| Formula | Symmetry | Method | Electron band mass [m_0] |
|---|---|---|---|
| C3S8 | P-1 | HSEsol | 1.87 |
| orthorhombic OsTeSe | Pmn2_1 | mTASK | 0.40 |